With PET-OMat-S (machine-learned potential), we obtain for Ti4Se3S (C2) (on the lattice of Zr4Se3S) an isotropic shear modulus μ (Hill approximation) of 45.68 GPa, a Young's modulus E in the Hill approximation of 107.3 GPa, a Poisson's ratio νH in the Hill approximation of 0.175, a longitudinal sound speed in the polycrystalline material of 4.888 km s⁻¹, a S-wave velocity of the polycrystalline material of 3.067 km s⁻¹ and a Debye temperature from elastic wave velocities of 372.4 K.
Calculations on a (100)-oriented film of LaAgAsF (about 8 Å thick (on the ordered crystal's own axes), with Cl for the outermost F) with WC yield a vacuum work function of 4.2 eV.